Computed values

NbPd2Te3 [P2_1/m] by r²SCAN+rVV10 => wavelength of the dip in reflectivity 720 nm, R at the reflectance dip 41 %
NaGdRhH6 [F-43m] by r2SCAN => wavelength of the dip in reflectivity 510 nm, R at the reflectance dip 6 %
Ba3ScZn4 [P4/mmm] by r2SCAN => wavelength of the dip in reflectivity 600 nm, R at the reflectance dip 52 %
YScHf [Cmcm] by r2SCAN => wavelength of the dip in reflectivity 700 nm, R at the reflectance dip 53 %